First-principles data

compound & symmetry & case & functional & result \\
\hline
apatite-type Sr$_5$V$_3$O$_{12}$Br & - & at 300 K & r2SCAN & force from third-order IFCs as % of that from second-order IFCs at classical thermal displacements 15 \\
ordered AlSb$_{0.25}$As$_{0.75}$ & P$\bar{4}$3m & at 300 K & r2SCAN+rVV10 & force from third-order IFCs as % of that from second-order IFCs at classical thermal displacements 17; four-phonon percentage of the total scattering rate of heat-carrying phonons 16; percentage contribution of tunneling to thermal conductivity 0.00 \\
tetragonal LaOF & P4/nmm & at 300 K & r2SCAN & force from third-order IFCs as % of that from second-order IFCs at classical thermal displacements 14; four-phonon percentage of the total scattering rate of heat-carrying phonons 7; percentage contribution of tunneling to thermal conductivity 3 \\
CrSbS$_3$ (chromium antimony trisulfide) & Pnma & at 600 K & r2SCAN+rVV10 & force from third-order IFCs as % of that from second-order IFCs at classical thermal displacements 24; four-phonon percentage of the total scattering rate of heat-carrying phonons 16; percentage contribution of tunneling to thermal conductivity 13 \\
Y2MnCrO6 & P21/c & at 300 K & r2SCAN+U & force from third-order IFCs as % of that from second-order IFCs at classical thermal displacements 13; four-phonon percentage of the total scattering rate of heat-carrying phonons 5; percentage contribution of tunneling to thermal conductivity 6 \\
Cu1 Mg1 O4 Rh1 & Imma & at 300 K & r2SCAN & force from third-order IFCs as % of that from second-order IFCs at classical thermal displacements 16; four-phonon percentage of the total scattering rate of heat-carrying phonons 4; percentage contribution of tunneling to thermal conductivity 2 \\
ordered Ge$_{0.125}$Si$_{0.875}$ & P$\bar{4}$3m & at 600 K & r2SCAN & force from third-order IFCs as % of that from second-order IFCs at classical thermal displacements 19; four-phonon percentage of the total scattering rate of heat-carrying phonons 11; percentage contribution of tunneling to thermal conductivity 1 \\
O22 Si4 Sr4 Ti5 & C2/m & at 600 K & r2SCAN & force from third-order IFCs as % of that from second-order IFCs at classical thermal displacements 20; four-phonon percentage of the total scattering rate of heat-carrying phonons 18; percentage contribution of tunneling to thermal conductivity 43 \\
Ca2 Sb1 & I4/mmm & at 300 K & r2SCAN+rVV10 & force from third-order IFCs as % of that from second-order IFCs at classical thermal displacements 17; four-phonon percentage of the total scattering rate of heat-carrying phonons 11; percentage contribution of tunneling to thermal conductivity 4 \\
Ga2 O14 P4 Sr1 & P$\bar{1}$ & at 600 K & r2SCAN & force from third-order IFCs as % of that from second-order IFCs at classical thermal displacements 18; four-phonon percentage of the total scattering rate of heat-carrying phonons 20; percentage contribution of tunneling to thermal conductivity 33 \\
pseudobrookite iron(III) titanate & - & at 300 K & r2SCAN+U & force from third-order IFCs as % of that from second-order IFCs at classical thermal displacements 15; four-phonon percentage of the total scattering rate of heat-carrying phonons 8; percentage contribution of tunneling to thermal conductivity 8 \\
Al4 Ba3 O9 & P$\bar{1}$ & at 300 K & r2SCAN & force from third-order IFCs as % of that from second-order IFCs at classical thermal displacements 16; four-phonon percentage of the total scattering rate of heat-carrying phonons 9; percentage contribution of tunneling to thermal conductivity 15 \\
Al1 P3 Sr3 & Pnma & at 300 K & r2SCAN+rVV10 & force from third-order IFCs as % of that from second-order IFCs at classical thermal displacements 18; four-phonon percentage of the total scattering rate of heat-carrying phonons 4; percentage contribution of tunneling to thermal conductivity 7 \\
Cl7 Dy2 Rb1 & Pnma & at 300 K & r2SCAN+rVV10 & force from third-order IFCs as % of that from second-order IFCs at classical thermal displacements 20; four-phonon percentage of the total scattering rate of heat-carrying phonons 23; percentage contribution of tunneling to thermal conductivity 34 \\
Ga2 In1 N3 & Cmc2$_1$ & at 600 K & r2SCAN & force from third-order IFCs as % of that from second-order IFCs at classical thermal displacements 21; four-phonon percentage of the total scattering rate of heat-carrying phonons 8; percentage contribution of tunneling to thermal conductivity 1 \\
TiTa2O6 & P42/mnm & at 600 K & r2SCAN+U & force from third-order IFCs as % of that from second-order IFCs at classical thermal displacements 24; four-phonon percentage of the total scattering rate of heat-carrying phonons 13; percentage contribution of tunneling to thermal conductivity 18 \\
Mn1 Ru1 Se2 & P$\bar{4}$m2 & at 600 K & r2SCAN+rVV10 & force from third-order IFCs as % of that from second-order IFCs at classical thermal displacements 28; four-phonon percentage of the total scattering rate of heat-carrying phonons 13; percentage contribution of tunneling to thermal conductivity 2 \\
Ga2Si2O7 & P21/c & at 300 K & r2SCAN & force from third-order IFCs as % of that from second-order IFCs at classical thermal displacements 13; four-phonon percentage of the total scattering rate of heat-carrying phonons 6; percentage contribution of tunneling to thermal conductivity 4 \\
Ca2 Mg1 Mo1 O6 & P2$_1$/c & at 300 K & r2SCAN & force from third-order IFCs as % of that from second-order IFCs at classical thermal displacements 15; four-phonon percentage of the total scattering rate of heat-carrying phonons 9; percentage contribution of tunneling to thermal conductivity 12 \\
Cu2 S5 Sr2 U1 & C2/m & at 300 K & r2SCAN & force from third-order IFCs as % of that from second-order IFCs at classical thermal displacements 22; four-phonon percentage of the total scattering rate of heat-carrying phonons 10; percentage contribution of tunneling to thermal conductivity 8 \\
luzonite-type In$_{0.75}$Ga$_{0.25}$As & P$\bar{4}$3m & at 300 K & r2SCAN+rVV10 & force from third-order IFCs as % of that from second-order IFCs at classical thermal displacements 17; four-phonon percentage of the total scattering rate of heat-carrying phonons 16; percentage contribution of tunneling to thermal conductivity 1 \\
Sm2SnS5 & Pbam & at 600 K & r2SCAN & force from third-order IFCs as % of that from second-order IFCs at classical thermal displacements 24; four-phonon percentage of the total scattering rate of heat-carrying phonons 9; percentage contribution of tunneling to thermal conductivity 15 \\
CdSnSbP & I212121 & at 300 K & r2SCAN+rVV10 & force from third-order IFCs as % of that from second-order IFCs at classical thermal displacements 19; four-phonon percentage of the total scattering rate of heat-carrying phonons 16; percentage contribution of tunneling to thermal conductivity 1 \\
Cu1 Rh1 S4 Sn1 & Imma & at 300 K & r2SCAN & force from third-order IFCs as % of that from second-order IFCs at classical thermal displacements 15; four-phonon percentage of the total scattering rate of heat-carrying phonons 9; percentage contribution of tunneling to thermal conductivity 2 \\